First-principles data

- TiMo<sub>2</sub>S<sub>8</sub> (P-3m1): r2SCAN+D3(BJ) unit-cell volume (Z = 1) 258.6 Å³
- TiMo<sub>2</sub>Si<sub>2</sub>C<sub>5</sub> (R3m): r2SCAN+SOC unit cell volume (hexagonal axes, Z = 3) 353.8 Å³
- Si<sub>2</sub>CGe (P3m1): DFT-PBE volume of the unit cell (4 atoms) 62.34 Å³
- YSn<sub>3</sub> (I4/mmm): DFT-PBEsol volume of the conventional unit cell 825.2 Å³, number of atoms in the cell 32
- HfSnSe<sub>4</sub> (Cm): DFT-r2SCAN unit-cell volume 718.3 Å³, number of formula units Z 4
- Ba<sub>3</sub>InS<sub>4</sub>Cl (I4/mcm): revPBE+D3 unit cell volume (Z = 4) 989.6 Å³, volume per atom 27.49 Å³
- Mo<sub>4</sub>SeTe<sub>7</sub> (Cm): r2SCAN+rVV10 cell volume V 601.8 Å³, number of formula units Z 2
- TaNbCo<sub>6</sub> (P4/mmm): DFT-PBEsol volume of the unit cell (8 atoms) 92.82 Å³
- NaLa<sub>12</sub>Sn<sub>2</sub>VO<sub>24</sub> (P1): DFT-r2SCAN unit cell volume 663.2 Å³, number of atoms in the cell 40
- RuCo<sub>2</sub>Al<sub>3</sub> (P4/mmm): MACE-MPA-0 (machine-learned potential) unit-cell volume 73.96 Å³, number of atoms in the cell 6
- CdZnSe<sub>2</sub> (R3m): MACE-MPA-0+D3(BJ) (machine-learned potential) unit-cell volume (hexagonal axes, 12 atoms) 308.5 Å³
- calcium orthosilicate (Pbam): AM05 unit cell volume 154.9 Å³, number of atoms in the cell 14